r2SCAN meta-GGA run on strontium aluminum germanide SrAlGe (P-6m2) finished: volume of the unit cell (Z = 1) = 76.41 Å³, volume per atom = 25.47 Å³
rev-vdW-DF2 run on MoSeTe (P-6m2) finished: cell volume (6 atoms) = 137.0 Å³
rVV10 run on PtTa2S4Se2 (C2/m) finished: unit-cell volume (Z = 2) = 377.5 Å³
r²SCAN+rVV10 run on PbH6C2P2O6 (P63) finished: unit cell volume (Z = 2) = 430.4 Å³
DFT (PBE) run on sodium lithium tantalum oxide NaLiTaO2 (Cm) finished: volume of the conventional unit cell = 128.5 Å³, number of atoms in the cell = 10
rVV10 run on TaNbPdS6 (Cm) finished: conventional cell volume = 360.0 Å³, number of atoms in the cell = 18
r2SCAN meta-GGA run on magnesium zinc nickel oxide Mg6Zn2NiO9 (P-3m1) finished: cell volume V = 168.5 Å³, number of formula units Z = 1
r2SCAN meta-GGA run on In3B2As5 (I-4m2) finished: unit cell volume = 437.5 Å³, number of atoms in the cell = 20
r2SCAN meta-GGA run on MgIr3B4 (Cmcm) finished: conventional cell volume (32 atoms) = 343.7 Å³
r²SCAN+rVV10 run on Ag4GeTe3 (Cc) finished: unit cell volume = 822.7 Å³, number of formula units Z = 4
r²SCAN+rVV10 run on K2MnSe2 (Ibam) finished: volume of the conventional unit cell = 586.8 Å³, number of formula units Z = 4
PET-OMat-S (machine-learned potential) run on ordered Hf0.5Ti0.5N (Pmmn) finished: unit-cell volume = 86.07 Å³, number of atoms in the cell = 8
r2SCAN meta-GGA run on NdSc(BO3)2 (R-3) finished: volume of the unit cell (hexagonal axes, Z = 3) = 345.9 Å³, volume per atom = 11.53 Å³
SevenNet-0 (machine-learned potential) run on intermetallic AuBi3 (P4/mmm) finished: cell volume = 129.0 Å³, number of formula units Z = 1
PBE+U run on barium yttrium vanadium oxide Ba2YVO6 (Fm-3m) finished: volume of the conventional unit cell (Z = 4) = 577.2 Å³
DFT (PBE) run on calcium molybdenum nitride Ca3MoN4 (I-42m) finished: volume of the conventional unit cell = 273.6 Å³, number of atoms in the cell = 16, volume per atom = 17.10 Å³
DFT (PBEsol) run on intermetallic MgCoAl (Imma) finished: unit cell volume = 173.3 Å³, number of formula units Z = 4
PET-MAD-S 1.6+D3(BJ) (machine-learned potential) run on RbNaZnS2 (C2/c) finished: unit cell volume (20 atoms) = 495.7 Å³
PET-OMat-S+D3(BJ) (machine-learned potential) run on 4H-SnS2 (P63mc) finished: cell volume V (Z = 2) = 136.0 Å³
r²SCAN+rVV10 run on Ta2CCl2 (R-3m) finished: conventional cell volume (hexagonal axes, Z = 3) = 253.5 Å³
DFT (PBEsol) run on Mn2AuZn (P4/mmm) finished: unit cell volume (Z = 1) = 57.69 Å³
DFT (PBEsol) run on intermetallic La2Zn3InAl4 (Amm2) finished: cell volume V = 405.2 Å³, number of formula units Z = 2, volume per atom = 20.26 Å³
DFT (PBEsol) run on Co6AlGa (P4/mmm) finished: volume of the unit cell = 87.53 Å³, number of formula units Z = 1, volume per atom = 10.94 Å³
PET-OMat-S (machine-learned potential) run on GaAl2BN4 (R3m) finished: unit-cell volume (hexagonal axes) = 234.5 Å³, number of atoms in the cell = 24